Formula & Space group & Case & Theory & Remark & Result \\
\hline
majindeite (Mg2Mo3O8) & - & point defect V_O, site 2a at 0 0 0.08, in the growth that favours it most & r2SCAN with HSE06 band edges & further charges may be stable & E_form at the VBM (q = +1) 0.75 eV; E_form at the VBM (q = 0) 1.62 eV \\
BiGeSe2I & R3m & - & r2SCAN+D4 & - & bulk modulus B_0 27 GPa \\
gallium(III) nitride & - & point defect Ca_Ga, 1 in 18 & DFT (PBEsol) & - & total magnetization of the cell 0.997 μ_B; maximum spin magnetic moment on a single atom 0.129 μ_B \\
orthorhombic CsKPbO3 & Cmcm, orthorhombic & - & DFT (r2SCAN) & - & electron effective mass 0.52 m₀ \\
tetragonal GdYb(PO4)2 & I-4m2, tetragonal & - & DFT (r2SCAN) & - & V/N 12.0 Å³/atom \\
tetragonal LaFe2GeP & I4mm, tetragonal & - & DFT (r2SCAN) & metallic, and in good metals electrons carry most of the heat & bulk-to-shear modulus ratio 1.57; longitudinal speed of sound 4.91 km/s; sound velocity v_T (shear mode) 2.88 km/s; v_m 3.19 km/s; Debye temperature (Θ_D) 367 K; minimum lattice thermal conductivity 0.89 W/m-K \\
ZnHgAs2P2 & R3m & 2 + 2 superlattice & DFT (PBEsol) & - & V/N 19.9 Å³/atom \\
B11 TiAu & P4/nmm, tetragonal & at 300 K & DFT (r2SCAN) & - & cubic-to-harmonic force ratio in percent at classical thermal displacements 15; four-phonon percentage of the total scattering rate of heat-carrying phonons 15; wave-like tunneling share of κ_L in percent 0.00 \\